Simulation summary

TlSrVO₅ in C2/c, No. 15
functional: DFT (r2SCAN)
signed distance to the hull of all other phases (positive above): 14 meV/atom

CaNi₅Pt₄₂ in P-6m2, No. 187
functional: DFT (r2SCAN)
remark: with spin-orbit coupling
signed distance to the hull of all other phases (positive above): 32 meV/atom

Nb₂CBi₂ in R-3m, No. 166
functional: DFT (r2SCAN)
remark: with spin-orbit coupling
signed distance to the hull of all other phases (positive above): 56 meV/atom

NbRuWTe6 in Pmn21
functional: r2SCAN+rVV10
signed distance to the hull of all other phases (positive above): 72 meV/atom
cohesion energy: 4.38 eV atom⁻¹
density of states at the Fermi level: 0.27 per eV per atom